Calculated properties

At the hybrid DFT (HSE06) level, IrPd5Si3 (I-4m2) shows a computed band gap of 0.00 eV.
In the lab, BeTe (F-43m) shows a = 5.61 Å (sphalerite) and a density of 5.09 g/cm³ (zincblende, calculated (X-ray) density). At the DFT (r2SCAN) level, zinc-blende beryllium telluride shows a lattice constant a of 5.663 Å, a density of 4.998 g/cm³, a mean distance to the nearest neighbour of 2.452 Å and a shortest distance from Be to another atom of 2.452 Å.
According to PBEsol + spin-orbit coupling, C2TaZr (R-3m) has a superconducting gap of 0.41 meV, a gap spread of 26 %, a London penetration depth of 40 nm, a coherence length of 260 nm, a Sommerfeld coefficient with phonon enhancement of 4.1 mJ/(K² mol of formula units) and a states of both spins at Fermi level of 0.29 per eV per atom.
At the DFT (r2SCAN) level, AgHoPb (P63mc) shows a shear modulus of 38.1 GPa, a Young's modulus of 97.2 GPa, a Poisson ratio of 0.28, a density of 10.9 g/cm³, a hydrostatic bulk modulus of 71.2 GPa and a universal anisotropy index of 0.25.
According to DFT (r2SCAN), Cu2Gd4O (I4/mmm) has a bulk modulus of 73 GPa.
At the r²SCAN+rVV10 level, a ScNiBi (110)/RuSb2 (110) stack shows a work of separation of 1.70 J/m², a shortest distance across of 2.47 Å and an interface dipole of -0.413 eV.
According to DFT (r2SCAN), Cu3PtSc4 (R-3m) has a mean Bader charge (Sc) of 1.55 e, a mean Bader charge (Pt) of -2.30 e and a mean Bader charge (Cu) of -1.30 e.
According to DFT (r2SCAN), Cd2Li2Rb2S3Se (C2) has a formation energy of -1.25 eV/atom.
At the r²SCAN+rVV10 level, AmRbSe2 (R-3m) shows a computed band gap with spin-orbit coupling of 0.00 eV.
At the DFT (r2SCAN) level, Y4ScS5 (I4/mmm) shows a states at the Fermi level of 0.48 per eV per atom.
According to DFT (r2SCAN), Bi2SiO5 (bismuth metasilicate) (C2/c) (at a temperature of 300 K) has a lattice thermal conductivity of 1.2 W/(m K), an isotopically pure lattice thermal conductivity of 1.2 W/(m K), a lattice thermal conductivity in 100 nm grains of 1.1 W/(m K), a lattice thermal diffusivity of 0.54 mm²/s, an isochoric heat capacity of 2.16 MJ/(m³ K) and a heat capacity weighted anharmonic linewidth percent of frequency of 7.4.
According to r²SCAN+U, Mn12O17F7 (P1) has a magnetic moment of 1.19 μB/atom.